Computed values

When Al2CuIr2FeTi2 (space group P-4m2, #115) is calculated with r²SCAN, the field gradient Vzz (Ti) is -0.93 ×10²¹ V/m², the field gradient's asymmetry (Ti) is 0.96, the quadrupole coupling size (Ti) is 5.57 MHz, the highest NQR line (Ti) is 1.07 MHz, the field gradient Vzz (Fe) is -0.68 ×10²¹ V/m² and the field gradient's asymmetry (Fe) is 0.00. When Mg2Al2Te5 (space group P-3m1) is calculated with r²SCAN+rVV10 shifted to the HSE06 gap, the calculated onset above band gap is 0.83 eV, the onset of direct absorption at 10 per μm is 3.02 eV, the direct absorption at 589 nm is 0.82 per μm and the efficiency of an ideal solar cell 0.5 μm thick by direct absorption is 15.8 %. When V2SiO5 (space group P-1, #2) is calculated with r²SCANh, the volume is 10.3 Å³/atom. When a Si–H defect pair (Si_In–H_i) in CuAu-type In0.5Ga0.5As (long-range-ordered alloy) is calculated with HSE06, the net spin moment (charge +2) is 0 μB and the net spin moment (charge 0) is 0 μB. When K2CAsPO7 (space group P21/m, #11) is calculated with r²SCAN, the electrons per atom (filled shells, K 3p) is 6.0, the band centre from the valence band top (filled shells, K 3p) is -11.61 eV, the electrons per atom (filled shells, C 2p) is 1.4, the band centre from the valence band top (filled shells, C 2p) is -5.86 eV, the electrons per atom (filled shells, As 4s) is 1.6 and the band centre from the valence band top (filled shells, As 4s) is -7.75 eV. We ran r²SCAN on the (010) face of Al5Co6Fe (space group Cmmm, #65) (Co2Al2 termination above FeCo2Al) and found that its tensile surface stress averaged over directions is 1.8 N/m. We ran r²SCAN on Pd8Cr2Si (space group Immm, #71) and found that its plasma frequency is 2.48 eV, its rms Fermi velocity is 2.34 ×10⁵ m/s, its resistivity times mean free path is 21.2 ×10⁻¹⁶ Ω m², its lowest plasma frequency is 2.25 eV, its highest plasma frequency is 2.88 eV and its resistivity times mean free path along best axis is 18.1 ×10⁻¹⁶ Ω m². We ran r²SCAN on KGdF4 (space group Pnma) and found that its calculated band gap is 6.27 eV. When the (110) face of ordered In0.875Al0.125Sb (space group F-43m, #216) (In3AlSb4 termination above In4Sb4, from the bulk band edges) is calculated with HSE06, the surface electron affinity is 4.30 eV. We ran r²SCAN on TcCeBa2O6 (space group Fm-3m, #225) and found that its electrons per atom (filled shells, Tc 4d) is 4.7, its band centre from the valence band top (filled shells, Tc 4d) is -3.60 eV, its electrons per atom (filled shells, O 2p) is 4.9 and its band centre from the valence band top (filled shells, O 2p) is -3.51 eV. We ran r²SCAN on PbTi4S8 (space group R-3m) and found that its band centre from the Fermi level (filled shells, S 3p) is -3.76 eV. When C7H9FO3 (space group P212121, #19) is calculated with r²SCAN+rVV10, the energy above hull is 240 meV/atom, the cohesive energy is 4.67 eV/atom and the density is 1.48 g/cm³.